1. orthorhombic FeGeS$_2$ [No. 62]: r²SCAN+rVV10 cell volume V 318.6 Å³, number of atoms in the cell 16, volume per atom 19.91 Å³